Calculated properties

compound; symmetry; system; method; remark; result; experiment
strontium thiogallate; Fddd; -; DFT-r2SCAN; -; "Fröhlich polaron constant α of conduction electrons 1.82; stabilisation energy of the electron polaron 65 meV; αh 2.16; hole polaron binding energy 78 meV; mean LO phonon frequency ωLO 35 meV"; -
Fe₂CoSn; F4̄3m; -; DFT-r2SCAN; -; "shear elastic modulus 59.8 GPa; elastic modulus 159 GPa; Poisson's ratio (μ) 0.33; mass density 9.03 g/cm3; bulk modulus B 154 GPa; universal anisotropy index A^U 2.9"; -
ordered Mg₀.₅Zn₀.₅Sn₂O₃; Cm; 2D form, 2 layers thick; rVV10; -; cleavage energy Ecl 0.40 J m⁻²; -
Na₂ThP₂; P3̄m1; -; r2SCAN shifted to the HSE06 gap; -; "calculated offset of the absorption onset above the band gap 0.27 eV; photon energy at which the direct absorption coefficient reaches 10 μm⁻¹ 2.34 eV; α at 589 nm (direct transitions only) 0.00 per μm; limiting efficiency of a 0.5-micrometre-thick solar cell based on the direct absorption spectrum 14.9 %"; -
Cs₃LiCr₂Cl₉; C2/m; -; r2SCAN+U+rVV10; -; "effective density of states in the valence band at room temperature 1.8e+20 per cm³; energy separation to the next valence band of the same spin 1.41 eV; energy spacing ΔE between the α- and β-spin valence-band tops 1.76 eV"; -
antiperovskite Ti3InC; Pm-3m; -; DFT-r2SCAN; -; "vibrational free energy at 50 K 52 meV/atom; vibrational free energy at 100 K 50 meV/atom; vibrational free energy at 200 K 38 meV/atom; vibrational free energy at 298 K 17 meV/atom; vibrational free energy at 600 K -86 meV/atom; vibrational free energy at 1000 K -280 meV/atom"; -
TiNb₂WSe₈; Pmm2; -; BEEF-vdW; -; volume per atom 23.7 Å3/atom; -
ordered Rb₂PdSe₀.₅S₁.₅; Cm; -; DFT-HSE06; -; formation energy from the elements -1.02 eV/atom; -
amorphous indium silicon aluminum oxide (In₀.₆₈Si₀.₂₆Al₀.₀₆O₁.₆₃); -; -; r2SCAN+rVV10; a learned potential made the glass; "harmonic heat capacity at 500 K 0.504 J/(g K); harmonic heat capacity at 600 K 0.524 J/(g K)"; -
ZnTe; F-43m; -; MS2; -; formation energy from the elements -0.41 eV/atom; formation enthalpy = -117.6 kJ/mol, or -0.6094 eV/atom
HoRhSi; Pnma; -; DFT-r2SCAN; -; "imaginary dielectric function ε2 (interband only) at 3 eV 12; imaginary dielectric function ε2 (interband only) at 5 eV 7.7"; -
FeP₂S₄; C2/m; -; DFT-PBEsol; -; "mass density 3.674 g/cm3; average nearest-neighbor distance 2.203 Å; a-axis lattice constant 13.04 Å; b-axis lattice constant 3.286 Å; unit-cell parameter c 5.673 Å; conventional-cell β 113.8 °"; -
LiMoO₂; C2/m; -; r2SCAN+U shifted to the HSE06 gap; -; "photon energy at which the direct absorption coefficient reaches 1 μm⁻¹ 3.00 eV; calculated offset of the absorption onset above the band gap 0.08 eV; photon energy at which the direct absorption coefficient reaches 10 μm⁻¹ 3.32 eV; α at 589 nm (direct transitions only) 0.00 per μm; limiting efficiency of a 0.5-micrometre-thick solar cell based on the direct absorption spectrum 4.4 %"; -
Y₃MgPd₁₂; P4/mmm; -; DFT-r2SCAN; -; "principal component of the electric field gradient at the magnesium site -0.09 ×10²¹ V/m²; Mg quadrupolar asymmetry parameter ηQ 0.00; Mg quadrupolar coupling magnitude 0.451 MHz; Mg NQR frequency ν_NQR (highest line) 0.135 MHz"; -
Si₀.₃₄₃₇₅Ge₀.₆₅₆₂₅/Si heterojunction on Si(110); -; -; HSE06+SOC; -; "CBM of Si relative to Si₀.₃₄₃₇₅Ge₀.₆₅₆₂₅ -0.130 eV; VBM of Si₀.₃₄₃₇₅Ge₀.₆₅₆₂₅ relative to Si 0.712 eV; calculated band gap of Si₀.₃₄₃₇₅Ge₀.₆₅₆₂₅ 0.541 eV; calculated band gap of Si 1.123 eV"; -
BaMgGaSn₂; I4̄m2; -; DFT (LDA); -; lowest Γ-point phonon frequency excluding acoustic modes (imaginary reported as negative) 40.97 cm-1; -